DFT results

* triclinic C<sub>11</sub>H<sub>20</sub>P<sub>2</sub>O<sub>3</sub> (P1): r2SCAN+D3(BJ) (remark: doubtful: the cell isn't fully relaxed) static relative permittivity 3.1
* rhombohedral CsAuF<sub>6</sub> (R-3): r²SCAN static relative permittivity 4.4
* Hf3O3N2 (Cmc21): r²SCAN static relative permittivity 16.3
* TaMnIrAl (F-43m): r²SCAN static relative permittivity 46.7
* tetragonal RbNaCdTe<sub>2</sub> (I-4m2): r²SCAN static relative permittivity 12.4
* tetragonal SnCd<sub>4</sub>Se<sub>5</sub> (I-4): r²SCAN static relative permittivity 12.1
* rhombohedral MgCrF<sub>6</sub> (R-3): PBEsol+U static relative permittivity 6.4
* Na3SiO3(OH)·H2O (P21/c): r²SCAN static relative permittivity 5.7